Calculated properties

Q: What does r2SCAN shifted to the HSE06 gap give for monoclinic indium germanate?
A: The principal refractive index at 589 nm (axis inclined 5° to c) is 1.83, the n (E ∥ b, λ = 589 nm) is 1.84 and the RI at 589 nm (almost normal to the bc plane) is 1.88.

Q: What does r2SCAN+rVV10 shifted to the HSE06 gap give for C14H14O2S2 in C2/c?
A: The principal refractive index at 589 nm (axis inclined 42° to c) is 1.65, the n (E ∥ b, λ = 589 nm) is 1.96 and the 589 nm refractive index along an indicatrix axis inclined at 15° to a is 2.10.

Q: What does r2SCAN+rVV10 shifted to the HSE06 gap give for TlBeCrTe3 in P21/m?
A: The principal refractive index at 589 nm (axis inclined 10° to c) is 3.65, the n (E ∥ b, λ = 589 nm) is 3.50 and the RI at 589 nm (almost normal to the bc plane) is 3.75.

Q: What does r2SCAN+rVV10 shifted to the HSE06 gap give for Zn$_3$Si$_4$O$_{10}$(OH)$_2$ in P-1?
A: The refractive index along c* at a wavelength of 589 nm is 1.64, the principal refractive index at 589 nm (22° from b) is 1.65 and the 589 nm refractive index along an indicatrix axis inclined at 52° to a is 1.65.

Q: What does r2SCAN+U shifted to the HSE06 gap give for Ba3CoSb2O9 in P-3m1?
A: The n$_{⊥c}$ (λ = 589 nm) is 2.15 and the index of refraction for c-polarized light (589 nm) is 2.17.